1. AuAg3Hf2 [P4mm]: r2SCAN n(Hf 5d) per atom summed over filled states 3.2, Hf 5d-band center vs. EF (occupied states) -2.86 eV, n(Ag 4d) per atom summed over filled states 9.7, Ag 4d-band center vs. EF (occupied states) -5.89 eV, n(Au 5d) per atom summed over filled states 9.5, Au 5d-band center vs. EF (occupied states) -5.74 eV
2. Rh5La2Ge4 [Fmmm]: r2SCAN n(Ge 4s) per atom summed over filled states 1.4, Ge 4s-band center vs. EF (occupied states) -9.50 eV, n(Ge 4p) per atom summed over filled states 2.7, Ge 4p-band center vs. EF (occupied states) -3.82 eV
3. Rb2AgAsCl6 [Fm-3m]: r2SCAN+rVV10 n(Rb 4p) per atom summed over filled states 6.0, mean energy of the filled rubidium 4p states measured from the valence band edge -10.53 eV, n(Ag 4d) per atom summed over filled states 9.8, mean energy of the filled silver 4d states measured from the valence band edge -3.00 eV, n(As 4s) per atom summed over filled states 2.0, mean energy of the filled arsenic 4s states measured from the valence band edge -10.16 eV
4. FrBe2F5 [C2]: r2SCAN n(F 2p) per atom summed over filled states 5.6, mean energy of the filled fluorine 2p states measured from the valence band edge -1.86 eV
5. PbP2O7 [P21]: r2SCAN n(O 2p) per atom summed over filled states 5.0, mean energy of the filled oxygen 2p states measured from the valence band edge -2.49 eV
6. Bi2RhCa6 [P-62m]: r2SCAN+rVV10 n(Rh 4d) per atom summed over filled states 9.0, Rh 4d-band center vs. EF (occupied states) -1.79 eV, n(Bi 6s) per atom summed over filled states 1.9, Bi 6s-band center vs. EF (occupied states) -11.01 eV, n(Bi 6p) per atom summed over filled states 4.9, Bi 6p-band center vs. EF (occupied states) -2.48 eV
7. SnHgPo [P4/nmm]: r2SCAN+rVV10 n(Po 6p) per atom summed over filled states 4.2, Po 6p-band center vs. EF (occupied states) -2.81 eV
8. PaRbN2 [R-3m]: r2SCAN n(N 2p) per atom summed over filled states 3.9, mean energy of the filled nitrogen 2p states measured from the valence band edge -1.51 eV